First-principles data

Compound & Space group & System & Theory & Remark & Result \\
\hline
K2Se3 & Cmc21 & - & GW (G0W0 from r2SCAN) & - & calculated band gap 2.00 eV \\
tetragonal VGa$_{2}$Al & I$\bar{4}$m2 & - & r2SCAN meta-GGA & - & quadrupole coupling size (Al) 3.40 MHz; highest NQR line (Al) 1.02 MHz \\
NaNdGa4S8 & Fddd & - & r2SCAN meta-GGA & - & mean Bader basin volume (Na) 10.2 Å³; mean Bader basin volume (Nd) 19.5 Å³; mean Bader basin volume (Ga) 12.2 Å³; mean Bader basin volume (S) 29.0 Å³ \\
triclinic TlPTeO$_{5}$ & P$\bar{1}$ & at 300 K & r2SCAN meta-GGA & - & median free path (heat carriers) 2.8 nm; median speed (heat carriers) 1.8 km/s; median lifetime (heat carriers) 1.8 ps \\
monoclinic Sn(SO$_{3}$)$_{2}$ & P2$_{1}$/c & point defect Sb$_{\mathrm{Sn}}$ & r2SCAN with HSE06 band edges & - & transition level above valence band (+1/-1) 2.38 eV; transition level below conduction band (+1/-1) 1.99 eV \\
monoclinic HgZnS$_{2}$ & Cm & - & r2SCAN + spin-orbit coupling & The undoped crystal's own electrons and holes change the coefficient by 10 μV/K or more up to 10¹⁸ per cm³ at 900 K, and the second set's often at heavier doping and lower temperature too. Those values hang on the gap, and on giving electrons and holes the same relaxation time. r2SCAN usually makes a gap too narrow. HSE06 gives these bands a gap of 1.52 eV & undoped conductivity over relaxation time (600 K) 0.00069 ×10¹⁸ per Ω m s; undoped conductivity over relaxation time (900 K) 0.024 ×10¹⁸ per Ω m s \\
monoclinic Ba$_{7}$Sr$_{5}$Mo$_{4}$N$_{16}$ & P2$_{1}$ & - & r2SCAN meta-GGA & - & volume 20.0 Å³/atom \\
rhombohedral BiAuS$_{2}$ & R$\bar{3}$m & - & r2SCAN+rVV10 & - & quadrupole coupling size (S) 6.98 MHz; highest NQR line (S) 3.49 MHz \\
tetragonal Sc$_{3}$ZrZn$_{4}$ & P4/mmm & - & r2SCAN meta-GGA & - & magnetic moment 0.05 μB/atom \\
LiCuAl2S4 & I-4 & - & r2SCAN meta-GGA & - & reflectance at 58.4 nm by TDDFT 8.3 %; reflectance at 30.4 nm by TDDFT 0.19 %; depth of absorption at 58.4 nm by TDDFT 20.7 nm; depth of absorption at 30.4 nm by TDDFT 138.0 nm \\
monoclinic NaCu$_{9}$Si$_{3}$ & C2/m & - & r2SCAN meta-GGA & - & shear modulus 54 GPa; Young's modulus 143 GPa \\
fcc Pt(100)/orthorhombic Cs$_{2}$P$_{3}$(111) & - & - & r2SCAN+rVV10 with HSE06 band edges & this method failed a lab check: a barrier's change between two metals on one substrate & electron barrier 0.33 eV; hole barrier 1.06 eV \\
orthorhombic Ba$_{3}$Ga$_{3}$Si & Imm2 & - & r2SCAN meta-GGA & - & density 4.82 g/cm³; energy above competing phases 28 meV/atom; cohesive energy 3.27 eV/atom; states at Fermi level 0.47 per eV per atom \\
trigonal ZrSe$_{2}$(0001) grown on trigonal ZrS$_{2}$(0001) & - & - & r2SCAN+rVV10 & - & work of separation 0.328 J/m²; shortest distance across 3.62 Å; interface dipole 0.0549 eV \\
orthorhombic La$_{3}$Ru$_{3}$Zn$_{8}$ & Immm & - & r2SCAN meta-GGA & - & width of hyperbolic range 0.00 eV; mean interband ε2 from 800 to 2500 nm 48 \\
orthorhombic KNaGa$_{2}$Sb$_{8}$ & Pmn2$_{1}$ & temperature: 300 & Boltzmann equation in PET-MAD, on a structure that the potential relaxed and DFT didn't & - & share of the lattice thermal conductivity that is tunnelling between modes at 300 K by the Boltzmann equation in a learned potential 13.95 %; share of the heat-carrying phonons' scattering that is by four-phonon collisions at 300 K by the Boltzmann equation in a learned potential 17.9 %; free path beyond which half of the heat is carried at 300 K by the Boltzmann equation in a learned potential 9.5 nm; lattice thermal conductivity along a at 300 K by the Boltzmann equation in a learned potential 1.43 W/(m K); lattice thermal conductivity along b at 300 K by the Boltzmann equation in a learned potential 0.34 W/(m K); lattice thermal conductivity along c at 300 K by the Boltzmann equation in a learned potential 0.37 W/(m K) \\
rhombohedral MgZnO$_{2}$ & R$\bar{3}$m & mobile holes (h⁺) & HSE06 + spin-orbit coupling & - & Seebeck coefficient at 300 K (doping 1e+18 per cm³) 691 μV/K; Seebeck coefficient at 300 K (doping 1e+19 per cm³) 494 μV/K; Seebeck coefficient at 300 K (doping 1e+20 per cm³) 302 μV/K; Seebeck coefficient at 300 K (doping 1e+21 per cm³) 164 μV/K \\
orthorhombic MoBr$_{3}$ & Pmmn & neutral point defect V$_{\mathrm{Mo}}$, 32-atom cell, Br-rich & PET-OMat-S (machine-learned potential) & doubtful: it includes the strain energy of another functional's geometry & formation energy -1.88 eV \\
trigonal BaLaPd$_{2}$Ga$_{2}$ & P$\bar{3}$m1 & - & r2SCAN meta-GGA & - & states at the Fermi level per eV per atom of its element (Ba 5d) 0.50; states at the Fermi level per eV per atom of its element (La 5d) 0.75; states at the Fermi level per eV per atom of its element (La 4f) 0.10; states at the Fermi level per eV per atom of its element (Pd 4d) 0.22; states at the Fermi level per eV per atom of its element (Ga 4s) 0.038; states at the Fermi level per eV per atom of its element (Ga 4p) 0.85 \\
cubic Co$_{2}$Si & Fm$\bar{3}$m & - & HSE06 hybrid DFT & - & lowest optical phonon at the zone centre (negative if imaginary) 260.5 cm⁻¹ \\
monoclinic CsHg$_{5}$Cl$_{11}$ & C2/m & - & HSE06 hybrid DFT & - & calculated layer band gap 4.49 eV \\
orthorhombic Ti$_{3}$Sn$_{7}$O$_{20}$ & Cmmm & point defect Sb$_{\mathrm{Sn}}$, site 4l at 0 0.5 0.1, in the growth that favours it most & r2SCAN with HSE06 band edges & - & formation energy with Fermi level at valence band top (charge +1) -3.00 eV; formation energy with Fermi level at valence band top (charge -1) 3.79 eV \\
cubic NaCl(100) on trigonal Sm$_{2}$O$_{2}$S(01$\bar{1}$1) & - & - & r2SCAN+rVV10 with HSE06 band edges & 4f levels left out & valence offset (film less substrate) -2.38 eV; conduction offset (film less substrate) 0.373 eV \\
orthorhombic ZrFeSi$_{2}$ & Cmce & - & r2SCAN meta-GGA & - & states at the Fermi level 0.46 per eV per atom \\